Within DFT-r2SCAN, Ba2Ru3O10 in C2/m is found to have a single-axis rms displacement u_rms (Ba, 298 K) of 0.089 angstrom, a single-axis rms displacement u_rms (Ru, 298 K) of 0.063 angstrom and a single-axis rms displacement u_rms (O, 298 K) of 0.092 angstrom.
Within DFT-r2SCAN, Eu₂BN₂Br in R3̄m, no. 166 is found to have a single-axis rms displacement u_rms (Eu, 298 K) of 0.106 angstrom, a single-axis rms displacement u_rms (B, 298 K) of 0.104 angstrom, a single-axis rms displacement u_rms (N, 298 K) of 0.113 angstrom and a single-axis rms displacement u_rms (Br, 298 K) of 0.119 angstrom.
Within r2SCAN+U, BaCe(CO₃)₂F in R3̄m, no. 166 is found to have a single-axis rms displacement u_rms (Ba, 298 K) of 0.126 angstrom, a single-axis rms displacement u_rms (Ce, 298 K) of 0.082 angstrom, a single-axis rms displacement u_rms (C, 298 K) of 0.086 angstrom, a single-axis rms displacement u_rms (O, 298 K) of 0.113 angstrom and a single-axis rms displacement u_rms (F, 298 K) of 0.183 angstrom.
SrPd₃O₄ in Pm3̄n, no. 223 was studied in DFT-r2SCAN, where its single-axis rms displacement u_rms (Sr, 298 K) equals 0.067 angstrom, its single-axis rms displacement u_rms (Pd, 298 K) equals 0.059 angstrom and its single-axis rms displacement u_rms (O, 298 K) equals 0.071 angstrom.